Within r2SCAN, TiCu2Zn2 in Immm is found to have an energy above the ground-state hull of 83 meV/atom, an energy of cohesion of 3.19 eV per atom, a total DOS at the Fermi energy of 0.46 per eV per atom, an unrenormalised electronic heat capacity coefficient of 5.45 mJ/(mol K²) and a theoretical density of 7.51 g cm⁻³. HfMn4Zn in F-43m was studied in r2SCAN, where its energy above the ground-state hull equals 131 meV/atom, its energy of cohesion equals 3.47 eV per atom, its total DOS at the Fermi energy equals 0.55 per eV per atom, its unrenormalised electronic heat capacity coefficient equals 7.68 mJ/(mol K²), its theoretical density equals 8.73 g cm⁻³ and its formation enthalpy with spin-orbit coupling equals -0.013 eV per atom. Within r2SCAN, CuPt$_{5}$P in P4/mmm is found to have an energy above the ground-state hull of 12 meV/atom, an energy of cohesion of 5.38 eV per atom, a total DOS at the Fermi energy of 0.71 per eV per atom, an unrenormalised electronic heat capacity coefficient of 11.76 mJ/(mol K²), a theoretical density of 17.11 g cm⁻³ and a formation enthalpy with spin-orbit coupling of -0.257 eV per atom. K8PbTe6 in I-42m was studied in r2SCAN+rVV10, where its energy above the ground-state hull equals 0.0 meV/atom, its energy of cohesion equals 2.79 eV per atom, its total DOS at the Fermi energy equals 0.23 per eV per atom, its unrenormalised electronic heat capacity coefficient equals 8.1 mJ/(mol K²), its theoretical density equals 3.88 g cm⁻³ and its formation enthalpy with spin-orbit coupling equals -1.076 eV per atom. Within r2SCAN, CoUGe in Pnma is found to have an energy above the ground-state hull of 0.0 meV/atom, an energy of cohesion of 5.09 eV per atom, a total DOS at the Fermi energy of 0.48 per eV per atom, an unrenormalised electronic heat capacity coefficient of 3.39 mJ/(mol K²), a theoretical density of 11.6 g cm⁻³ and a formation enthalpy with spin-orbit coupling of -0.427 eV per atom. Experimentally, CoUGe (Pnma) has a Sommerfeld coefficient of 54.9 mJ/(mol K²). Au8Sb in I4/mmm was studied in r2SCAN, where its energy above the ground-state hull equals 70 meV/atom, its energy of cohesion equals 3.26 eV per atom, its total DOS at the Fermi energy equals 0.30 per eV per atom, its unrenormalised electronic heat capacity coefficient equals 6.30 mJ/(mol K²), its theoretical density equals 17.07 g cm⁻³ and its formation enthalpy with spin-orbit coupling equals 0.067 eV per atom. Within r2SCAN, La6IrIn3 in Pnnm is found to have an energy above the ground-state hull of 73 meV/atom, an energy of cohesion of 4.35 eV per atom, a total DOS at the Fermi energy of 0.73 per eV per atom, an unrenormalised electronic heat capacity coefficient of 17.1 mJ/(mol K²), a theoretical density of 7.21 g cm⁻³ and a formation enthalpy with spin-orbit coupling of -0.561 eV per atom. Within r2SCAN+U, In$_{2}$FeTeO$_{8}$ in Cmmm is found to have an energy above the ground-state hull of 124 meV/atom, a total DOS at the Fermi energy of 0.11 per eV per atom, an unrenormalised electronic heat capacity coefficient of 3.1 mJ/(mol K²), a theoretical density of 6.34 g cm⁻³ and a formation enthalpy with spin-orbit coupling of -1.484 eV per atom. Within r2SCAN, Sn$_{6}$Rh$_{4}$Mg in I-42m is found to have an energy above the ground-state hull of 9 meV/atom, an energy of cohesion of 4.37 eV per atom, a total DOS at the Fermi energy of 0.24 per eV per atom, an unrenormalised electronic heat capacity coefficient of 6.3 mJ/(mol K²), a theoretical density of 8.34 g cm⁻³ and a formation enthalpy with spin-orbit coupling of -0.457 eV per atom. Within r2SCAN, VPa$_{4}$O$_{10}$ in R-3m is found to have an energy above the ground-state hull of 66 meV/atom, an energy of cohesion of 7.50 eV per atom, a total DOS at the Fermi energy of 0.60 per eV per atom, an unrenormalised electronic heat capacity coefficient of 21.1 mJ/(mol K²), a theoretical density of 9.91 g cm⁻³ and a formation enthalpy with spin-orbit coupling of -3.615 eV per atom. Within r2SCAN, AuPtPd$_{2}$ in R-3m is found to have an energy above the ground-state hull of 38 meV/atom, an energy of cohesion of 4.36 eV per atom, a total DOS at the Fermi energy of 1.12 per eV per atom, an unrenormalised electronic heat capacity coefficient of 10.52 mJ/(mol K²), a theoretical density of 16.06 g cm⁻³ and a formation enthalpy with spin-orbit coupling of -0.048 eV per atom. Ag2Au7 in P-62m was studied in r2SCAN, where its energy above the ground-state hull equals 42 meV/atom, its energy of cohesion equals 3.31 eV per atom, its total DOS at the Fermi energy equals 0.25 per eV per atom, its unrenormalised electronic heat capacity coefficient equals 5.40 mJ/(mol K²), its theoretical density equals 16.7 g cm⁻³ and its formation enthalpy with spin-orbit coupling equals -0.008 eV per atom. Within r2SCAN, AlCu$_{2}$RhSc$_{4}$ in R-3m is found to have an energy above the ground-state hull of 8 meV/atom, an energy of cohesion of 4.64 eV per atom, a total DOS at the Fermi energy of 0.61 per eV per atom, an unrenormalised electronic heat capacity coefficient of 11.44 mJ/(mol K²) and a theoretical density of 5.17 g cm⁻³. Ni$_{6}$VTi in P-6m2 was studied in r2SCAN, where its energy above the ground-state hull equals 20 meV/atom, its energy of cohesion equals 4.98 eV per atom, its total DOS at the Fermi energy equals 0.48 per eV per atom, its unrenormalised electronic heat capacity coefficient equals 9.12 mJ/(mol K²) and its theoretical density equals 8.40 g cm⁻³. BiLuO$_{2}$ in R-3m was studied in r2SCAN, where its energy above the ground-state hull equals 114 meV/atom, its energy of cohesion equals 5.64 eV per atom, its total DOS at the Fermi energy equals 0.11 per eV per atom, its unrenormalised electronic heat capacity coefficient equals 1.08 mJ/(mol K²), its theoretical density equals 9.86 g cm⁻³ and its formation enthalpy with spin-orbit coupling equals -2.530 eV per atom. Within r2SCAN, ordered Pt$_{3}$In$_{0.75}$Al$_{0.25}$ in P4/mmm is found to have an energy above the ground-state hull of 6 meV/atom, an energy of cohesion of 5.44 eV per atom, a total DOS at the Fermi energy of 0.76 per eV per atom, an unrenormalised electronic heat capacity coefficient of 7.12 mJ/(mol K²), a theoretical density of 17.8 g cm⁻³ and a formation enthalpy with spin-orbit coupling of -0.472 eV per atom. CaScAgAu in F-43m was studied in r2SCAN, where its energy above the ground-state hull equals 95 meV/atom, its energy of cohesion equals 3.59 eV per atom, its total DOS at the Fermi energy equals 0.71 per eV per atom, its unrenormalised electronic heat capacity coefficient equals 6.68 mJ/(mol K²), its theoretical density equals 7.56 g cm⁻³ and its formation enthalpy with spin-orbit coupling equals -0.511 eV per atom. Nb5Si4 in P41212 was studied in r2SCAN, where its energy above the ground-state hull equals 44 meV/atom, its energy of cohesion equals 6.29 eV per atom, its total DOS at the Fermi energy equals 0.58 per eV per atom, its unrenormalised electronic heat capacity coefficient equals 12.42 mJ/(mol K²) and its theoretical density equals 6.74 g cm⁻³. Within r2SCAN, SnZnMg in F-43m is found to have an energy above the ground-state hull of 23 meV/atom, an energy of cohesion of 2.27 eV per atom, a total DOS at the Fermi energy of 0.19 per eV per atom, an unrenormalised electronic heat capacity coefficient of 1.35 mJ/(mol K²), a theoretical density of 5.34 g cm⁻³ and a formation enthalpy with spin-orbit coupling of -0.124 eV per atom. TiCrAlC in P63mc was studied in r2SCAN, where its energy above the ground-state hull equals 159 meV/atom, its energy of cohesion equals 5.29 eV per atom, its total DOS at the Fermi energy equals 0.42 per eV per atom, its unrenormalised electronic heat capacity coefficient equals 3.92 mJ/(mol K²) and its theoretical density equals 4.62 g cm⁻³. Within r2SCAN, ZnAu$_{3}$Mg$_{2}$Y$_{3}$ in Amm2 is found to have an energy above the ground-state hull of 0.0 meV/atom, an energy of cohesion of 3.80 eV per atom, a total DOS at the Fermi energy of 0.68 per eV per atom, an unrenormalised electronic heat capacity coefficient of 14.49 mJ/(mol K²), a theoretical density of 8.19 g cm⁻³ and a formation enthalpy with spin-orbit coupling of -0.776 eV per atom. FeInZrSe3 in Cmcm was studied in r2SCAN, where its energy above the ground-state hull equals 124 meV/atom, its energy of cohesion equals 4.28 eV per atom, its total DOS at the Fermi energy equals 0.24 per eV per atom, its unrenormalised electronic heat capacity coefficient equals 3.36 mJ/(mol K²) and its theoretical density equals 5.81 g cm⁻³. CrEuF$_{5}$ in P2$_{1}$/c was studied in r2SCAN+U, where its energy above the ground-state hull equals 33 meV/atom, its total DOS at the Fermi energy equals 0.68 per eV per atom, its unrenormalised electronic heat capacity coefficient equals 11.27 mJ/(mol K²) and its theoretical density equals 4.64 g cm⁻³. Within r2SCAN, Al$_{6}$Sc$_{5}$Y in Immm is found to have an energy above the ground-state hull of 27 meV/atom, an energy of cohesion of 4.27 eV per atom, a total DOS at the Fermi energy of 0.35 per eV per atom, an unrenormalised electronic heat capacity coefficient of 10.0 mJ/(mol K²) and a theoretical density of 3.32 g cm⁻³. Within r2SCAN, IrNbSr in P4/nmm is found to have an energy above the ground-state hull of 14 meV/atom, an energy of cohesion of 5.51 eV per atom, a total DOS at the Fermi energy of 0.70 per eV per atom, an unrenormalised electronic heat capacity coefficient of 4.92 mJ/(mol K²), a theoretical density of 8.10 g cm⁻³ and a formation enthalpy with spin-orbit coupling of -0.398 eV per atom. K3ZnF6 in P-1, #2 was studied in r2SCAN, where its energy above the ground-state hull equals 11 meV/atom, its energy of cohesion equals 3.55 eV per atom, its total DOS at the Fermi energy equals 0.37 per eV per atom, its unrenormalised electronic heat capacity coefficient equals 8.6 mJ/(mol K²) and its theoretical density equals 3.04 g cm⁻³. Sc5Al in Cm was studied in r2SCAN, where its energy above the ground-state hull equals 73 meV/atom, its energy of cohesion equals 4.08 eV per atom, its total DOS at the Fermi energy equals 0.83 per eV per atom, its unrenormalised electronic heat capacity coefficient equals 11.70 mJ/(mol K²) and its theoretical density equals 3.02 g cm⁻³. Sn$_{2}$In$_{2}$Ba$_{3}$ in Immm was studied in r2SCAN, where its energy above the ground-state hull equals 18 meV/atom, its energy of cohesion equals 3.24 eV per atom, its total DOS at the Fermi energy equals 0.35 per eV per atom, its unrenormalised electronic heat capacity coefficient equals 5.81 mJ/(mol K²), its theoretical density equals 5.42 g cm⁻³ and its formation enthalpy with spin-orbit coupling equals -0.751 eV per atom. Within r2SCAN, RuPtSr$_{2}$O$_{6}$ in C2/m is found to have an energy above the ground-state hull of 76 meV/atom, an energy of cohesion of 5.10 eV per atom, a total DOS at the Fermi energy of 0.16 per eV per atom, an unrenormalised electronic heat capacity coefficient of 3.9 mJ/(mol K²), a theoretical density of 7.60 g cm⁻³ and a formation enthalpy with spin-orbit coupling of -1.854 eV per atom. Pd$_{4}$ScSb in C2/m was studied in r2SCAN, where its energy above the ground-state hull equals 71 meV/atom, its energy of cohesion equals 4.52 eV per atom, its total DOS at the Fermi energy equals 0.37 per eV per atom, its unrenormalised electronic heat capacity coefficient equals 5.28 mJ/(mol K²), its theoretical density equals 9.91 g cm⁻³ and its formation enthalpy with spin-orbit coupling equals -0.688 eV per atom. Within r2SCAN, AuCu$_{4}$Zr in F-43m is found to have an energy above the ground-state hull of 0.0 meV/atom, an energy of cohesion of 4.40 eV per atom, a total DOS at the Fermi energy of 0.62 per eV per atom, an unrenormalised electronic heat capacity coefficient of 8.76 mJ/(mol K²), a theoretical density of 10.87 g cm⁻³ and a formation enthalpy with spin-orbit coupling of -0.300 eV per atom. Ga$_{4}$RuNi$_{2}$Ca in R-3m was studied in r2SCAN, where its energy above the ground-state hull equals 75 meV/atom, its energy of cohesion equals 4.04 eV per atom, its total DOS at the Fermi energy equals 0.47 per eV per atom, its unrenormalised electronic heat capacity coefficient equals 8.80 mJ/(mol K²) and its theoretical density equals 6.90 g cm⁻³.